With SevenNet-0 (machine-learned potential), we obtain for CsNaOs4O12 (space group I-4m2) (remark: doubtful) a volume of the unit cell of 534.5 Å³ and a number of formula units Z of 2. Calculations on CdCO$_{3}$·H$_{2}$O (space group C2/c) with r²SCAN+rVV10 yield a volume of the unit cell of 314.6 Å³ and a number of formula units Z of 4. Calculations on VSnGa$_{2}$O$_{4}$ (space group P-1) with r²SCAN+U+rVV10 yield a volume of the unit cell (80 atoms) of 1043 Å³. With r²SCAN+rVV10, we obtain for Ge$_{2}$NiF$_{6}$ (space group P-3) (remark: doubtful) a volume of the unit cell (9 atoms) of 121.3 Å³. With HSE06+D3, we obtain for As2OS2 (space group P1) a volume of the unit cell of 217.9 Å³ and a number of formula units Z of 2. Calculations on MoAlF$_{6}$ (space group Fm-3m) with PBE yield a volume of the unit cell (32 atoms) of 468.8 Å³. With r²SCAN, we obtain for NaScTe2 (space group P63/mmc) a volume of the unit cell of 235.7 Å³ and a number of formula units Z of 2. With r²SCANh, we obtain for AuNa$_{2}$As (space group Cmcm) a volume of the unit cell of 358.4 Å³, a number of atoms in the cell of 16 and a volume per atom of 22.40 Å³. Calculations on ZnTiN2 (space group I-42d) with MACE-MPA-0 (machine-learned potential) yield a volume of the unit cell of 196.9 Å³ and a number of formula units Z of 4. With r²SCAN+U+rVV10, we obtain for CaTiF5 (space group C2/c) a volume of the unit cell of 414.4 Å³ and a number of atoms in the cell of 28. With r²SCAN, we obtain for NbS (space group P-6m2) a volume of the unit cell of 31.25 Å³ and a number of atoms in the cell of 2. Calculations on InKCs$_{2}$Br$_{4}$ (space group P2/m) with r²SCAN yield a volume of the unit cell (Z = 1) of 337.6 Å³. With r²SCAN+U, we obtain for Ba2LaWO6 (space group P21/c) a volume of the unit cell (Z = 2) of 321.2 Å³ and a volume per atom of 16.06 Å³. Calculations on Sn$_{3}$Ge$_{8}$Pb (space group P3m1) with PBEsol yield a volume of the unit cell (12 atoms) of 325.3 Å³. With r²SCAN, we obtain for In$_{2}$Ni (space group Fm-3m) a volume of the unit cell of 234.3 Å³ and a number of formula units Z of 4. Calculations on VTaC2 (space group R-3m) with PBE yield a volume of the unit cell (hexagonal axes, Z = 3) of 122.2 Å³ and a volume per atom of 10.18 Å³.